- IrRhZnSn [F-43m]: PBEsol electronic density of states near the Fermi level (within about 0.2 eV) 0.546 states/eV per atom, mean Fermi speed 3.984 10⁵ m/s
- MoIr2Co [Cmcm]: LDA electronic density of states near the Fermi level (within about 0.2 eV) 0.879 states/eV per atom
- TaRu2Ni3Al4 [P4mm]: LDA electronic density of states near the Fermi level (within about 0.2 eV) 0.545 states/eV per atom
- Ti₂CoIr₃ [R3̄m, #166]: AM05 electronic density of states near the Fermi level (within about 0.2 eV) 1.292 states/eV per atom
- white tin (Sn), under uniaxial strain of -1.2% in the [100] direction: TPSS electronic density of states near the Fermi level (within about 0.2 eV) 0.476 states/eV per atom, mean Fermi speed 12.74 10⁵ m/s, uniaxial stress (+ tensile, − compressive) 0.362 GPa
- W₂Rh₂CuAl₃ [P4mm, #99]: PBEsol electronic density of states near the Fermi level (within about 0.2 eV) 0.515 states/eV per atom, modulus of rigidity (Hill average) 93.29 GPa, isotropic Young's modulus in the Voigt–Reuss–Hill (VRH) scheme 241.6 GPa, elastic stiffness c11 260.9 GPa, elastic stiffness c12 190.8 GPa, elastic stiffness c13 133.0 GPa
- SrMgAu₅ [I4̄m2, #119], (100) face, film thickness 7.1 Å: HSE12 electronic density of states near the Fermi level (within about 0.2 eV) 0.252 states/eV per atom
- Au₂Ag₈In [C2/m, #12], (001) face, film thickness 6.2 Å: HSE06 electronic density of states near the Fermi level (within about 0.2 eV) 0.290 states/eV per atom